First-principles data

At the MACE-MPA-0 (machine-learned potential) level, ordered Sn0.5Si0.5 (P63/mmc, #194) shows a unit cell volume (8 atoms) of 219.1 Å³. According to r²SCAN, Na3N (R-3m) has a unit-cell volume (hexagonal axes, 72 atoms) of 2145 Å³ and a volume per atom of 29.79 Å³. At the PET-OMAD-S (machine-learned potential) level, TaNbAl6 (Cmmm, #65) shows a unit cell volume of 749.5 Å³ and a number of formula units Z of 6. According to r²SCAN, Pt14AlGe (P4/mmm, #123) has a volume of the conventional unit cell of 242.6 Å³ and a number of atoms in the cell of 16. According to PET-OMAD-S (machine-learned potential), Mg4Au4Al3Ga (P-43m, #215) has a unit cell volume (12 atoms) of 236.0 Å³. At the r2SCAN+U level, FePO4 (Pbca, #61) shows a conventional cell volume of 762.2 Å³, a number of atoms in the cell of 48 and a volume per atom of 15.88 Å³. According to GGA-PBE, DyTbVB2 (Pnma, #62) has a unit cell volume (20 atoms) of 369.6 Å³ and a volume per atom of 18.48 Å³. At the PET-OMat-S (machine-learned potential) level, Hf2ZrTiO8 (Cm, #8) shows a conventional cell volume of 327.8 Å³ and a number of formula units Z of 2. At the r²SCAN level, CsHgInSe3 (C2/c, #15) shows a cell volume (96 atoms) of 3268 Å³ and a volume per atom of 34.04 Å³. According to rev-vdW-DF2, TaW7 (Immm, #71) has a conventional cell volume (16 atoms) of 257.7 Å³. According to rev-vdW-DF2, α-GeSe (Pnma, #62) has a cell volume V (Z = 4) of 188.8 Å³ and a volume per atom of 23.60 Å³. According to optB88-vdW, xenotime TmPO4 has a unit cell volume of 280.1 Å³ and a number of atoms in the cell of 24. At the PET-OMat-S (machine-learned potential) level, Sr4Se3 (R-3m) shows a unit cell volume (hexagonal axes, Z = 3) of 742.0 Å³. At the GGA-PBEsol level, SrAl2TiO6 (R32, #155) shows a cell volume (hexagonal axes, Z = 3) of 301.5 Å³. At the GGA-PBEsol level, bcc Sr shows a cell volume (2 atoms) of 102.3 Å³. According to r²SCAN, V3N (P21) has a unit cell volume of 89.76 Å³ and a number of formula units Z of 2. At the r2SCAN+rVV10 level, Sr4CaO5 (I4/m) shows a unit cell volume of 326.4 Å³ and a number of formula units Z of 2. According to r²SCAN, TiTa2W (P4/mmm, #123) has a volume of the unit cell (Z = 1) of 68.88 Å³. According to GGA-PBE, CaTiN2 (I-42d) has a unit-cell volume (Z = 4) of 234.1 Å³. At the r²SCAN level, BaSrSeSO8 (P3m1, #156) shows a cell volume V of 213.8 Å³ and a number of formula units Z of 1. According to GGA-PBEsol, ω-Ta (P6/mmm) has a volume of the conventional unit cell of 54.10 Å³ and a number of atoms in the cell of 3. At the r2SCAN+D3(BJ) level, ZrTiSe4 (P2/m, #10) shows a conventional cell volume of 142.0 Å³ and a number of formula units Z of 1. At the WC level, Ce2Rh3Al (R-3m, #166) shows a cell volume V (hexagonal axes) of 319.3 Å³ and a number of atoms in the cell of 18. According to r2SCAN0, Ca24CuMg7O32 (Fmmm, #69) has a unit cell volume of 3213 Å³ and a number of formula units Z of 4. At the r²SCAN level, hcp Pd (P63/mmc, #194) shows a conventional cell volume of 30.10 Å³, a number of atoms in the cell of 2 and a volume per atom of 15.05 Å³. At the r2SCAN+rVV10 level, Tl2PdI4 (P21/c, #14) shows a volume of the conventional unit cell (Z = 2) of 496.4 Å³. At the r2SCAN+D3(BJ) level, ZnCdAl2Ga2O8 (C2/m) shows a unit-cell volume of 289.4 Å³, a number of formula units Z of 2 and a volume per atom of 10.33 Å³. At the r²SCAN level, Sc2Ni21B6 (Fm-3m) shows a cell volume V of 1146 Å³, a number of formula units Z of 4 and a volume per atom of 9.880 Å³. According to r²SCAN, akimotoite (MgSiO3) (R-3, #148) has a cell volume V (hexagonal axes, Z = 6) of 262.2 Å³. According to PET-OMat-S+D3(BJ) (machine-learned potential), Cs4Au2PAs (Amm2, #38) has a cell volume of 561.9 Å³, a number of formula units Z of 2 and a volume per atom of 35.12 Å³. At the PET-OMat-S+D3(BJ) (machine-learned potential) level, Hg2Te2Se3S (Cm, #8) shows a unit cell volume of 418.8 Å³ and a number of formula units Z of 2. At the MACE-MPA-0 (machine-learned potential) level, alpha-FeSi2 shows a unit cell volume (Z = 1) of 37.94 Å³.